## Zr2Rh3Cd in P-3m1
DFT-r2SCAN results
mean Bader charge (Zr): 1.69 e
mean Bader charge (Rh): -1.15 e
mean Bader charge (Cd): 0.08 e

## monoclinic Ga2AlVO6 in No. 15
r²SCAN+U results
mean Bader charge (Ga): 1.95 e
mean Bader charge (Al): 2.60 e
mean Bader charge (V): 1.95 e
mean Bader charge (O): -1.41 e

## tetragonal NbAuBi in No. 139
DFT-r2SCAN results
mean Bader charge (Nb): 0.85 e
mean Bader charge (Au): -0.91 e
mean Bader charge (Bi): 0.06 e

## trigonal Ba2Ni3 in No. 164
r²SCAN+rVV10 results
mean Bader charge (Ba): 0.75 e
mean Bader charge (Ni): -0.46 e

## orthorhombic SrTm2O4 in No. 62
DFT-r2SCAN results
mean Bader charge (Sr): 1.57 e
mean Bader charge (Tm): 2.15 e
mean Bader charge (O): -1.47 e

## CsHg2InCl8 in P-1
r²SCAN+rVV10 results
mean Bader charge (Cs): 0.89 e
mean Bader charge (Hg): 0.91 e
mean Bader charge (In): 1.73 e
mean Bader charge (Cl): -0.56 e

## tetragonal La2Pt2Te in No. 139
r²SCAN+rVV10 results
mean Bader charge (La): 1.53 e
mean Bader charge (Pt): -0.87 e
mean Bader charge (Te): -1.31 e

## YNbO2(SeO3)2 in Cmce
DFT-r2SCAN results
mean Bader charge (Y): 2.34 e
mean Bader charge (Nb): 2.88 e
mean Bader charge (Se): 2.14 e
mean Bader charge (O): -1.19 e

## RuMo2S4 in P-1
DFT-r2SCAN results
mean Bader charge (Ru): 0.43 e
mean Bader charge (Mo): 1.21 e
mean Bader charge (S): -0.71 e

## cubic U3Au3Sn4 in No. 220
DFT-r2SCAN results
mean Bader charge (U): 1.57 e
mean Bader charge (Au): -1.35 e
mean Bader charge (Sn): -0.16 e

## monoclinic Sr4MgPd in No. 15
DFT-r2SCAN results
mean Bader charge (Sr): 1.02 e
mean Bader charge (Mg): -2.09 e
mean Bader charge (Pd): -1.98 e

## La2RhPd3Sn2 in P3m1
DFT-r2SCAN results
mean Bader charge (La): 1.56 e
mean Bader charge (Rh): -0.95 e
mean Bader charge (Pd): -0.81 e
mean Bader charge (Sn): 0.12 e

## monoclinic AuZn8Ga2 in No. 12
DFT-r2SCAN results
mean Bader charge (Au): -1.01 e
mean Bader charge (Zn): 0.16 e
mean Bader charge (Ga): -0.12 e

## monoclinic SrMg9Cu3 in No. 12
DFT-r2SCAN results
mean Bader charge (Sr): 1.21 e
mean Bader charge (Mg): 1.00 e
mean Bader charge (Cu): -3.41 e

## monoclinic Rb2IF7 in No. 15
DFT-r2SCAN results
mean Bader charge (Rb): 0.93 e
mean Bader charge (I): 3.10 e
mean Bader charge (F): -0.71 e

## triclinic C12H16N2O5S in No. 2
r²SCAN+rVV10 results
mean Bader charge (C): 0.28 e
mean Bader charge (H): 0.17 e
mean Bader charge (O): -1.31 e
mean Bader charge (N): -1.39 e
mean Bader charge (S): 3.22 e

## Mg3SnBr8 in R-3m
r²SCAN+rVV10 results
mean Bader charge (Mg): 1.71 e
mean Bader charge (Sn): 1.17 e
mean Bader charge (Br): -0.79 e

## monoclinic C15H18BrNO4S in No. 4
r²SCAN+rVV10 results
mean Bader charge (C): 0.31 e
mean Bader charge (H): 0.09 e
mean Bader charge (O): -1.22 e
mean Bader charge (N): -1.23 e
mean Bader charge (S): 0.03 e
mean Bader charge (Br): -0.08 e

## orthorhombic GdCo2SiC in No. 63
DFT-r2SCAN results
mean Bader charge (Gd): 1.67 e
mean Bader charge (Co): -0.18 e
mean Bader charge (Si): -0.11 e
mean Bader charge (C): -1.20 e

## Sr2ScUS6 in P21/c
DFT-r2SCAN results
mean Bader charge (Sr): 1.57 e
mean Bader charge (Sc): 1.89 e
mean Bader charge (U): 2.18 e
mean Bader charge (S): -1.20 e

## orthorhombic Sc3Hf2Al3 in No. 71
DFT-r2SCAN results
mean Bader charge (Sc): 1.31 e
mean Bader charge (Hf): 0.04 e
mean Bader charge (Al): -1.34 e

## rhombohedral Sc2CoNi3 in No. 166
DFT-r2SCAN results
mean Bader charge (Sc): 1.49 e
mean Bader charge (Co): -0.63 e
mean Bader charge (Ni): -0.78 e

## orthorhombic Y2Pt2Zn in No. 71
DFT-r2SCAN results
mean Bader charge (Y): 1.70 e
mean Bader charge (Pt): -1.69 e
mean Bader charge (Zn): -0.03 e

## NbSe2Cl2 in P-1
r²SCAN+rVV10 results
mean Bader charge (Nb): 1.74 e
mean Bader charge (Se): -0.24 e
mean Bader charge (Cl): -0.63 e

## hexagonal YSc11 in No. 191
DFT-r2SCAN results
mean Bader charge (Y): -0.04 e
mean Bader charge (Sc): 0.00 e

## rhombohedral Ac2SnAt2 in No. 166
r²SCAN+rVV10 results
mean Bader charge (Ac): 1.75 e
mean Bader charge (Sn): -2.07 e
mean Bader charge (At): -0.71 e

## orthorhombic Ti4NbZn3 in No. 47
DFT-r2SCAN results
mean Bader charge (Ti): 0.98 e
mean Bader charge (Nb): -0.72 e
mean Bader charge (Zn): -1.07 e

## Sn6TeSe5 in C2/m
r²SCAN+rVV10 results
mean Bader charge (Sn): 0.87 e
mean Bader charge (Te): -0.70 e
mean Bader charge (Se): -0.91 e

## hexagonal In2Ta3Se6 in No. 187
r²SCAN+rVV10 results
mean Bader charge (In): 0.47 e
mean Bader charge (Ta): 1.53 e
mean Bader charge (Se): -0.92 e

## rhombohedral HfMnZn17 in No. 160
DFT-r2SCAN results
mean Bader charge (Hf): 1.45 e
mean Bader charge (Mn): 0.67 e
mean Bader charge (Zn): -0.12 e

## orthorhombic YCo2SiC in No. 63
DFT-r2SCAN results
mean Bader charge (Y): 1.81 e
mean Bader charge (Co): -0.22 e
mean Bader charge (Si): -0.11 e
mean Bader charge (C): -1.26 e

## MnNiIr2 in P4/mmm
DFT-r2SCAN results
mean Bader charge (Mn): 0.95 e
mean Bader charge (Ni): 0.18 e
mean Bader charge (Ir): -0.56 e